Computed values

Crystal	Space group	System	Functional	Remark	Result
MgZn6In	P-6m2	on the lattice of MgCu6In	r2SCAN meta-GGA	-	bulk resistivity at room temperature 8.0 μΩ cm
BaCa2MgO8Si2	No. 147	substitutional F impurity at the O site (F(O)), 2d site at (1/3, 2/3, 0.01)	r2SCAN with HSE06 band edges	-	(+/-) charge transition level above the VBM 5.42 eV; (+/-) charge transition level below the CBM 1.51 eV
Ti3TaCo2	P4/mmm	-	r2SCAN meta-GGA	-	zz component of the Ta electric-field-gradient tensor in its principal axis system 2.74 ×10²¹ V/m²; quadrupole asymmetry parameter for tantalum 0.00; Ta NQCC (absolute value) 210 MHz; highest Ta NQR frequency 45.0 MHz; zz component of the Co electric-field-gradient tensor in its principal axis system -0.54 ×10²¹ V/m²; quadrupole asymmetry parameter for cobalt 0.00
Nb2VZn	P4/mmm	-	r2SCAN meta-GGA	-	density of states N(E) averaged over approximately EF ± 0.2 eV 0.819 states/eV per atom; average vF 3.469 10⁵ m/s; direction-averaged ωp 4.788 eV; bare in-plane plasma frequency ωp,ab 5.013 eV; unscreened plasma frequency along c 4.303 eV; directionally averaged resistivity–mean free path product 9.031 10⁻¹⁶ Ω m²
CuNiP	No. 216	-	WC	-	min. optical phonon freq. at Γ (imag. as negative) 196.0 1/cm
Co5Li4O12Sn	No. 12	-	r2SCAN+U	-	oxygen 2p occupation number per atom 5.0; mean energy of the filled oxygen 2p states measured from the valence band edge -2.97 eV
CrCuHfS4	No. 74	-	r2SCAN meta-GGA	-	bulk modulus 92 GPa
Cu2O5Sn	No. 15	-	r2SCAN meta-GGA	-	magnetization M 0.00 μB per atom
Cu2CdSiS4	Pmn21	-	vdW-DF3-opt2	-	heat of formation -0.56 eV/atom
Cmcm BaPd(010) on an I4/mcm Ta2Ni(110) substrate	-	-	r2SCAN+rVV10	-	ideal work of separation (W_sep) 2.08 J m-2; minimum interfacial distance 2.73 Å; Φ(BaPd) − Φ(Ta2Ni) -1.81 eV
N2OSr3Zn	No. 123	-	DFT (PBEsol)	doubtful	low-frequency dielectric constant 19.5
BiCa2GaO6	No. 14	-	r2SCAN shifted to the HSE06 gap	-	index of refraction at 23° to the a-axis for a wavelength of 589 nm 2.25; RI at 589 nm (along b) 2.26; n (λ = 589 nm, E at 57° to c) 2.26
Mn3S8Y3	No. 166	-	r2SCAN meta-GGA	-	D(EF) 0.19 per eV per atom
ammonium lanthanum sulfate (NH4La(SO4)2)	No. 11	-	r2SCAN meta-GGA	-	mean net atomic charge of N from Bader analysis -1.14 e; mean net atomic charge of H from Bader analysis 0.51 e; mean net atomic charge of La from Bader analysis 2.37 e; mean net atomic charge of S from Bader analysis 4.10 e; mean net atomic charge of O from Bader analysis -1.43 e
AgO6TaW	No. 163	-	r2SCAN meta-GGA	-	energy above the convex hull 73 meV per atom; E_coh 6.18 eV/atom; calculated density 7.92 g/cm³; energy of formation including the spin-orbit interaction -2.193 eV/atom
amorphous Zr52Ge48 oxide	-	-	r2SCAN with HSE06's shift	a learned potential made the glass	theoretical Tauc band gap 5.312 eV; n(633 nm) 1.950
Ag3P6Si3Sn2	No. 217	-	r2SCAN with spin–orbit coupling	The undoped crystal's own electrons and holes change the coefficient by 10 μV/K or more up to 10¹⁸ per cm³ at 300 K, up to 10¹⁹ at 600 K and up to 10²⁰ at 900 K, and the second set's often at heavier doping and lower temperature too. Those values, of which some even have their sign reversed, hang on the gap, and on giving electrons and holes the same relaxation time. r2SCAN usually makes a gap too narrow. HSE06 gives these bands a gap of 0.49 eV	Seebeck coefficient S of the undoped material at room temperature -185 μV/K; Seebeck coefficient S of the undoped material at 600 K -42 μV/K; Seebeck coefficient S of the undoped material at 900 K -8 μV/K
ordered GaTe0.5Se0.5	-	free-standing 2D crystal, two monolayers stacked with a 180° twist, selenium over hollow sites	PBEsol+D3(BJ)	-	bilayer binding energy 0.490 J m-2
PtCoO2	#166	sodium dopant on a cobalt site, substitution level 1/7	r2SCAN meta-GGA	-	energy of substitution 1.19 eV
Co3K2Se4	No. 69	-	r2SCAN meta-GGA	-	electron effective mass m* 1.90 m_e
NiPtSi8Ti6	No. 6	neutral Pt on the Si site (Pt(Si)) (site 4 of 8), 32-atom supercell, elemental reference states	OFR2	doubtful: it includes the strain energy of another functional's geometry	formation enthalpy -0.73 eV
O2SnV(11-20) surface	No. 166	film thickness 9.1 Å	HSE03	-	magnetization M 0.44 μB per atom
BiO6PuSr	No. 163	-	r2SCAN meta-GGA	-	magnitude of ms(Pu) with SOC 1.08 μB
O-Zn-Sn glass (20 at.% Zn and 20 at.% Sn, balance O)	-	interstitial F (F(i)), avg. over sites	r2SCAN meta-GGA	the same calculation in HSE06 failed its lab check; a learned potential made the glass	(0/-) charge transition level above the VBM 0.25 eV
IrLu3O6	No. 148	-	MACE-MPA-0 (machine-learned potential)	-	min. optical phonon freq. at Γ (imag. as negative) 89.14 1/cm
NaBaAs	P-6m2	-	DFT-LDA	-	min. optical phonon freq. at Γ (imag. as negative) -26.67 1/cm
SnTe4Tl2Zn	No. 121	-	r2SCAN+rVV10	-	electron effective mass m* 0.20 m_e
indium(I) bromide (InBr)	No. 63	-	r2SCAN+rVV10	-	elastic tensor component C44 11.0 GPa; elastic tensor component C55 19.9 GPa; elastic tensor component C66 8.8 GPa
MgSe4SnZn	No. 82	-	r2SCAN meta-GGA	signs depend on the cell's orientation	nonlinear optical coefficient d14 39.5 pm/V; nonlinear optical coefficient d31 -7.00 pm/V
AsCoSc	No. 189	-	r2SCAN meta-GGA	-	D(EF) 0.16 per eV per atom
HgSeSn	No. 156	-	r2SCAN+rVV10	-	CIE 1976 lightness 81; color coordinate a* -2; b* -3; CIELAB chroma C* 4
YNiSi	P-6m2	-	r2SCAN meta-GGA	-	D(EF) 0.87 per eV per atom